Formula	Space group	Case	Functional	Remark	Result	experiment
La$_{2}$SbO	P4/nmm	-	r²SCAN+rVV10	-	colour CIELAB (L*) 62; colour CIELAB (a*) -5; colour CIELAB (b*) -6; colour CIELAB (C*) 8	-
GeAs$_{2}$S$_{6}$	R3	-	hybrid DFT (HSE06)	-	computed least direct gap 1.74 eV	-
Y-Ru-Zn compound YRuZn	P$\bar{6}$m2	-	PET-OMAD-S (machine-learned potential)	-	elastic constant C44 39.43 GPa; Poisson's ratio (Hill average) 0.349; longitudinal speed of sound in a polycrystal 4.461 km/s; transverse speed of sound in a polycrystal 2.147 km/s; elastic Debye temperature 270.9 K	-
Cs$_{2}$Sr(SeO$_{3}$)$_{2}$	R$\bar{3}$m	-	DFT (r2SCAN)	-	nearest neighbours (Se–O) 1.70 Å; nearest neighbours (Sr–O) 2.53 Å; nearest neighbours (Cs–O) 3.26 Å	-
KCdAcBr6	P-31c	-	r²SCAN+rVV10	-	field gradient Vzz (K) 0.121 ×10²¹ V/m²; field gradient's asymmetry (K) 0.00; quadrupole coupling size (K) 0.177 MHz; highest NQR line (K) 0.088 MHz; field gradient Vzz (Cd) -0.66 ×10²¹ V/m²; field gradient's asymmetry (Cd) 0.00	-
MnNi$_{7}$As$_{2}$ (manganese nickel arsenide)	I4/mmm	-	DFT (r2SCAN)	-	shear modulus 58 GPa; Young's modulus 157 GPa	-
K$_{2}$SrNpCl$_{8}$ (potassium strontium neptunium chloride)	P2/m	-	r²SCAN+rVV10 shifted to the HSE06 gap	-	computed onset above band gap 0.29 eV; onset of direct absorption at 10 per μm 4.69 eV; direct absorption at 589 nm 0.00 per μm; efficiency of an ideal solar cell 0.5 μm thick by direct absorption 8.5 %	-
defect chalcopyrite HgGa$_{2}$Se$_{4}$	-	-	hybrid DFT (HSE06)	-	computed least direct gap 1.86 eV	smallest direct gap 1.95 eV (thiogallate, 300 K, optical)
defect chalcopyrite ZnGa$_{2}$S$_{4}$	-	zinc-site vacancy	r²SCAN with HSE06 band edges	further charges may be stable	emission width at 300 K (electron capture at charge -1) 0.32 eV	-
Rb2Li3I5	C2/m	-	r²SCAN+rVV10	-	electrons per atom (filled shells, Rb 4p) 6.0; band centre from the valence band top (filled shells, Rb 4p) -9.78 eV; electrons per atom (filled shells, I 5p) 5.7; band centre from the valence band top (filled shells, I 5p) -1.07 eV	-
La$_{3}$MnGaS$_{7}$ (lanthanum manganese gallium sulfide)	P6$_{3}$	-	DFT (r2SCAN)	-	shear modulus 30.1 GPa; Young's modulus 77.5 GPa; Poisson ratio 0.28; density 4.59 g/cm³; hydrostatic bulk modulus 59.0 GPa; universal anisotropy index 0.69	-
Ti$_{2}$Mn$_{2}$VNiAl$_{2}$	P$\bar{4}$m2	-	PBEsol+DMFT	-	largest lasting moment of a d shell in the paramagnet 2.004 μB; largest instantaneous moment of a d shell 2.683 μB; mass enhancement of the quasiparticles 2.671	-
Ca$_{2}$Pd$_{6}$BiSb (calcium palladium bismuth antimonide)	C2/m	-	DFT (r2SCAN)	-	formation energy -0.56 eV per atom	-
elpasolite Rb$_{2}$NaGdF$_{6}$	-	-	r²SCAN shifted to the HSE06 gap	-	onset of direct absorption at 10 per μm 9.38 eV; direct absorption at 589 nm 0.00 per μm; efficiency of an ideal solar cell 0.5 μm thick by direct absorption 0.0 %	-
Nd$_{2}$SiO$_{4}$Se	Pbcm	T/K = 300	DFT (r2SCAN)	-	median free path (heat carriers) 13 nm; median speed (heat carriers) 2.1 km/s; median lifetime (heat carriers) 6.1 ps	-
Fe-Be-Al compound FeBe$_{4}$Al	F$\bar{4}$3m	-	DFT-PBEsol	-	largest atomic moment 0.67 μB; magnetisation 0.16 T; size of the spin polarisation at Fermi level 58 %; lead of parallel spins over the best other order 7 meV per magnetic atom	-
LiLa4Cd3	I4/mmm	-	DFT (r2SCAN)	-	colour CIELAB (L*) 79; colour CIELAB (a*) 2; colour CIELAB (b*) -2; colour CIELAB (C*) 2	-
V-Co-Ni compound V$_{2}$Co$_{3}$Ni$_{3}$	Pmmm	-	PET-OMat-S (machine-learned potential)	-	formation energy -0.19 eV per atom	-
RbLiCdO$_{2}$ (rubidium lithium cadmium oxide)	C2/m	under biaxial strain of +2% in the (001) plane	DFT (r2SCAN)	-	static dielectric constant 9.1	-
RbTbS2	R-3m	-	r²SCAN+rVV10	-	shear modulus 30.4 GPa; Young's modulus 75.6 GPa; Poisson ratio 0.24; density 4.72 g/cm³; hydrostatic bulk modulus 48.9 GPa; universal anisotropy index 0.61	-
CdIn$_{4}$P$_{4}$Se	R3m	selenium-site vacancy	hybrid DFT (HSE06)	-	transition level above valence band (+2/0) 0.51 eV; transition level below conduction band (+2/0) 0.74 eV	-
Ca-Ag-Sn compound Ca$_{4}$Ag$_{3}$Sn	R$\bar{3}$m	-	DFT (r2SCAN)	-	interband ε2 (3 eV) 8.8; interband ε2 (5 eV) 4.6	-
BaTh(PO4)2	#15	-	DFT (r2SCAN)	-	highest phonon frequency 1148 cm-1; highest longitudinal phonon frequency at gamma 1148 cm-1; mean phonon frequency 451 cm-1; Debye temperature of the mean phonon frequency 866 K; widest phonon gap 300 cm-1; zero point energy 83.9 meV/atom	-
ordered In$_{0.375}$Ga$_{0.625}$Se$_{0.5}$S$_{0.5}$	Pm	2D slab, layer number N = 1	DFT (r2SCAN)	-	hole mass (harmonic mean over directions) 2.915 m_e	-